DFT results

sodium manganese oxide Na4Mn2O5 (space group Fddd) by r²SCAN+U -> VB1–VB2 splitting in the spin channel of the VBM 0.00 eV
copper gold antimonide CuAuSb4 (space group Fdd2) by AM05 -> mean atomic volume 24 Å^3/atom
Sr6SbP3 (space group P21/m), electrons by HSE06+SOC -> maximum power factor divided by relaxation time at room temperature 6.7 ×10¹⁰ W/(m K² s), maximum power factor divided by relaxation time at 600 K 13 ×10¹⁰ W/(m K² s), maximum power factor divided by relaxation time at 900 K 17 ×10¹⁰ W/(m K² s)
lanthanum platinum aluminum germanide La2Pt3AlGe4 (space group P-4m2) by DFT (r2SCAN) -> lightness (L*) 74, CIELAB a* (+ red, − green) 0.00, colour coordinate b* -2, chroma (C*_ab) 2
Cs2TlHg2F7 (space group I4/mmm) by DFT (r2SCAN) -> energy above the convex hull 55 meV atom⁻¹, cohesive energy (E_coh) 2.99 eV atom⁻¹, density ρ 6.76 g/cc, ΔE_f with SOC -2.091 eV atom⁻¹
Sb2TeSe2 (space group R3m), Te 3d5/2 core-level photoemission by hybrid DFT (HSE06) -> core-level-to-VBM binding energy difference 569.42 eV
copper magnesium tin telluride Cu2MgSnTe4 (space group I-42m), temperature: 300 K by r²SCAN+rVV10 -> κ_L along a 6.4 W m⁻¹ K⁻¹, κ_ph ∥ b 6.4 W m⁻¹ K⁻¹, κ_lat (c axis) 5.1 W m⁻¹ K⁻¹
molybdenum gallium germanide Mo6Ga2Ge7 (space group R-3) by DFT (r2SCAN) -> net magnetic moment μ 0.0 μB/atom